First-principles data

formula  space group  functional  result
AlPtZr  P-62m  r2SCAN meta-GGA  conventional cell volume 159.6 Å³; number of atoms in the cell 9
MgSiPAs  Cc  MACE-MPA-0+D3(BJ) (machine-learned potential)  conventional cell volume (16 atoms) 347.9 Å³; volume per atom 21.74 Å³
3R-calcium disilicide  -  DFT-LDA  conventional cell volume (hexagonal axes) 190.9 Å³; number of formula units Z 3; volume per atom 21.21 Å³
Xe (xenon)  P63/mmc  PET-OMat-S+D3(BJ) (machine-learned potential)  conventional cell volume 126.2 Å³; number of atoms in the cell 2
InCo2Sc  Pmma  r2SCAN meta-GGA  conventional cell volume 132.5 Å³; number of formula units Z 2
Al3ScN4  P3m1  PET-MAD-S 1.6 (machine-learned potential)  conventional cell volume 91.02 Å³; number of formula units Z 1
Cd2Ge3O8  C2/m  r2SCAN meta-GGA  conventional cell volume (Z = 2) 297.8 Å³
BaMgF4 (barium magnesium tetrafluoride)  Cmc21  BEEF-vdW  conventional cell volume (24 atoms) 375.8 Å³
LiCu4PSb2  P4/mmm  DFT (PBEsol)  conventional cell volume (Z = 1) 160.3 Å³
CuBr2 (copper dibromide)  C2/m  rev-vdW-DF2  conventional cell volume (Z = 2) 149.3 Å³
ordered Hf0.5Zr0.5O2  P-421m  r2SCAN meta-GGA  conventional cell volume 152.5 Å³; number of atoms in the cell 12; volume per atom 12.71 Å³
In2NiIrMg4  P-6m2  r2SCAN meta-GGA  conventional cell volume (Z = 1) 151.2 Å³
ordered PbS0.8Se0.2  I4/mmm  DFT (PBE)  conventional cell volume (20 atoms) 561.3 Å³; volume per atom 28.07 Å³
Pb3ZnS3Se  P3m1  MACE-MPA-0 (machine-learned potential)  conventional cell volume 253.9 Å³; number of formula units Z 1
Th2TlRb3S6  C2/m  r2SCAN+rVV10  conventional cell volume (24 atoms) 731.5 Å³
Ag3Pd2  P4/mmm  r2SCAN meta-GGA  conventional cell volume (Z = 2) 163.6 Å³; volume per atom 16.36 Å³